DFT results

Q: What does PBEsol+DMFT at 600 K with a fixed double counting give for Fe3Co4Si (P4/mmm) (double counting: fixed, bands: pbesol, kelvin: 600)?
A: The magnetic ions' share of the states at the poorer edge of the gap by DMFT, taken as 0 if there is no gap or a wide band sets it is 0.00 % and the mean lasting moment of the Fe atoms by DMFT is 2.47 μB.

Q: What does r2SCAN+rVV10 give for C18H15FO (Pc)?
A: The field gradient Vzz (O) is -19.3 ×10²¹ V/m², the field gradient's asymmetry (O) is 0.90, the quadrupole coupling size (O) is 12.0 MHz, the highest NQR line (O) is 3.22 MHz, the field gradient Vzz (F) is 28.2 ×10²¹ V/m² and the field gradient's asymmetry (F) is 0.02.

Q: What does r2SCAN give for BaCaMgGa (F-43m)?
A: The permittivity at 633 nm (ε1) is -5.9 and the permittivity at 633 nm (ε2) is 18.

Task: estimate the r2SCAN result for SrCuAl (P4/nmm).
Answer: unscreened plasma energy of free electrons 5.10 eV, least unscreened plasma energy over polarisations 3.05 eV, lowest plasmon 11.14 eV, plasmonic quality −ε1/ε2 at 633 nm 0.92, sunlight absorbed by an opaque piece 34 % and daylight through a 10 nm film 38 %

Task: estimate the r2SCAN+rVV10 result for C3H4N4 (P21/c).
Answer: formation energy 0.04 eV per atom

Q: What does r2SCAN+rVV10 with HSE06 band edges give for Pn-3m Ag2O(110) on Fd-3m Si(110)?
A: The valence offset (film less substrate) is -0.58 eV and the conduction offset (film less substrate) is -0.66 eV.

Q: What does r2SCAN give for Nb8Ga3N4 (P-6m2)?
A: The density is 7.84 g/cm³, the energy above competing phases is 133 meV/atom, the cohesive energy is 6.07 eV/atom and the states at Fermi level is 0.30 per eV per atom.

Task: estimate the HSE06 result for the GaAl4Sb5(0 1 0) surface (Imm2) (top layer AlSb, then AlSb, AlSb and AlSb, from the bulk band edges).
Answer: surface ionization energy 5.11 eV

Task: estimate the MS1 result for InAl2PAs2 (Imm2) (at 2 GPa).
Answer: volume 23.4 Å³ per atom

Q: What does r2SCAN give for ThCo (Cmcm)?
A: The states at the Fermi level is 0.65 per eV per atom.

Q: What does rVV10 give for Zr2InN (R-3m)?
A: The formation energy is -1.06 eV per atom.

Q: What does r2SCAN give for NbCrMnAl (F-43m)?
A: The permittivity at 633 nm (ε1) is 17 and the permittivity at 633 nm (ε2) is 29.

Task: estimate the MACE-MPA-0 (machine-learned potential) result for Al on the Si site (Al_Si) in Sc4SiAsS2 (P2/m) (1 out of 4).
Answer: substitution energy 1.53 eV

Q: What does PET-OMAD-S (machine-learned potential) give for Mg4IrCu (I422) (at 5 GPa)?
A: The lowest optical phonon at the zone centre (negative if imaginary) is 121.4 cm⁻¹.

Task: estimate the r2SCAN result for PtAlO2 (P63/mmc).
Answer: field gradient Vzz (Al) 0.94 ×10²¹ V/m², field gradient's asymmetry (Al) 0.00, quadrupole coupling size (Al) 3.33 MHz, highest NQR line (Al) 0.998 MHz, field gradient Vzz (O) 6.88 ×10²¹ V/m² and field gradient's asymmetry (O) 0.00

Task: estimate the r2SCAN result for hydrated lime (C2/c).
Answer: elastic constant (C44) 28.9 GPa, elastic constant (C55) 32.9 GPa, elastic constant (C66) 35.8 GPa, elastic constant (C15) -2.7 GPa, elastic constant (C25) -8.1 GPa and elastic constant (C35) -8.1 GPa